rev-vdW-DF2 predicts that CrMoO6 (space group No. 11) has a cell volume (16 atoms) of 197.2 Å³ and a volume per atom of 12.32 Å³.

r2SCAN predicts that CsMgVO4 (space group No. 62) has a unit cell volume of 532.8 Å³ and a number of atoms in the cell of 28.